DFT results

Compound	Space group	Theory	Result
LiK2AlCl6	Fm-3m	PBEsol	unit cell volume (Z = 4) 907.7 Å³
Ag$_{7}$Mg	#69	rMS-RPBEl	unit cell volume 556.8 Å³; number of formula units Z 4; volume per atom 17.40 Å³
CoRh$_{4}$Ge$_{2}$	#123	r2SCAN	unit cell volume 99.05 Å³; number of formula units Z 1
Hf$_{2}$ZrPd$_{9}$	#123	r2SCAN	unit cell volume (12 atoms) 190.1 Å³
PdPtSe$_{2}$	#131	r2SCAN	unit cell volume 348.2 Å³; number of formula units Z 4
Ta$_{3}$As	#223	MACE-MPA-0 (machine-learned potential)	unit cell volume 137.7 Å³; number of formula units Z 2; volume per atom 17.21 Å³
Fe$_{3}$Pd$_{12}$Al	#123	r2SCAN	unit cell volume 230.6 Å³; number of atoms in the cell 16
BaAg$_{2}$SiTe$_{3}$Se	#8	r²SCAN0	unit cell volume 492.1 Å³; number of formula units Z 2; volume per atom 30.76 Å³
NaTc$_{3}$As$_{2}$	#191	r2SCAN	unit cell volume (6 atoms) 106.1 Å³; volume per atom 17.68 Å³
ErAl$_{2}$Si$_{2}$	#164	r2SCAN	unit cell volume 97.85 Å³; number of formula units Z 1
Cu$_{3}$Mn$_{2}$O$_{6}$	#2	r²SCAN+rVV10	unit cell volume 107.9 Å³; number of formula units Z 1
Ca$_{2}$IrRh$_{3}$	#166	r2SCAN	unit cell volume (hexagonal axes) 318.8 Å³; number of atoms in the cell 18
Cu$_{2}$In$_{2}$HfSnO$_{8}$	#44	SevenNet-l3i5 (machine-learned potential)	unit cell volume (28 atoms) 370.7 Å³
In$_{2}$Al$_{3}$GaTe$_{5}$Se	#8	rev-vdW-DF2	unit cell volume (24 atoms) 762.3 Å³
CdZn$_{3}$SSe$_{3}$	#160	PET-OMAD-S+D3(BJ) (machine-learned potential)	unit cell volume (hexagonal axes) 532.3 Å³; number of atoms in the cell 24
Eu(OH)$_{3}$	#176	r2SCAN	unit cell volume (Z = 2) 127.5 Å³
FeSnSr₂O₆	Fm-3m	SevenNet-l3i5 (machine-learned potential)	unit cell volume (40 atoms) 524.7 Å³
Ge$_{2}$Sn	#164	PBE	unit cell volume 168.3 Å³; number of atoms in the cell 6
zinc-blende BeSe	#216	MACE-MPA-0 (machine-learned potential)	unit cell volume 142.1 Å³; number of atoms in the cell 8
Ti2Pd3	C2/m	r2SCAN	unit cell volume (10 atoms) 152.4 Å³
As5SbSe2Te7	P3m1	r²SCAN+rVV10	unit cell volume (Z = 1) 414.7 Å³
K$_{3}$Au$_{5}$In	#74	PBE	unit cell volume 973.1 Å³; number of formula units Z 4
ScC$_{3}$O$_{6}$H$_{3}$	#160	r2SCAN	unit cell volume (hexagonal axes) 335.6 Å³; number of atoms in the cell 39
Ca4Zn3Ge	R-3m	r2SCAN	unit cell volume (hexagonal axes, Z = 3) 577.9 Å³